First-principles data

La2Mg4CoPd [Amm2] by r2SCAN => shear modulus 25.5 GPa, tensile modulus 65.3 GPa, Poisson's ratio 0.28, ρ_calc 4.76 g/cm³, modulus of hydrostatic compression 50.1 GPa, universal elastic anisotropy index 1.4
ordered BeSe0.5S0.5 [P-4m2] by r²SCAN+rVV10 => shear modulus 63 GPa, tensile modulus 154 GPa